Computed values

1. (010) MnBSi surface in P2_1/m, #11, d_slab = 7.1 Å: PBEsol+DMFT electronic specific-heat coefficient γ 12.108 mJ/(mol K²)
2. B19 MoPt, shear strain of +2.4% between the [010] and [001] directions: PBEsol+DMFT electronic specific-heat coefficient γ 3.788 mJ/(mol K²)
3. Cr4PtPdNi2 in Cmmm, #65, pressurized to 10 GPa: PBEsol+DMFT electronic specific-heat coefficient γ 30.904 mJ/(mol K²)
4. YTiAl4 in F-43m, #216, with the lattice vectors of YScAl4: PBEsol+DMFT electronic specific-heat coefficient γ 7.218 mJ/(mol K²)